Cmcm Nb2B3(010) on Fm-3m Cu(100) / r2SCAN+rVV10 / work of separation 3.51 J/m² / shortest distance across 2.49 Å / contact potential -0.492 eV
AuSn(10-10) (P6_3/mmc)/BaTiO3(100) (Amm2) / r2SCAN+rVV10 (remark: this method failed a lab check: work of separation) / work of separation 0.76 J/m²
P4/nmm LaCuOS(001) on Pbca ZnSb(100) / r2SCAN+rVV10 / work of separation 0.949 J/m² / shortest distance across 2.48 Å / interface dipole -0.141 eV
Pm-3m FeRh(110) on Im-3 IrP3(110) / r2SCAN+rVV10 (remark: this method failed a lab check: work of separation) / work of separation 2.97 J/m²